DFT results

We ran AFQMC on cohesion (against r²SCAN) on beta-boron trioxide and found that its AFQMC correction to E_coh is -0.06 eV per atom.

We ran AFQMC on cohesion (against r²SCAN+rVV10) on K2PtCl6-type rubidium hexachlorotellurate and found that its AFQMC correction to E_coh is -0.10 eV per atom.

When HgBeTe2 in P4_2/m is calculated with AFQMC on cohesion (against r²SCAN+rVV10), the AFQMC correction to E_coh is -0.18 eV per atom.